According to RPA@r²SCAN, ordered Ta0.5Nb0.5 (No. 129) has an energy relative to the Fd-3m ordering of 2.822 meV/atom.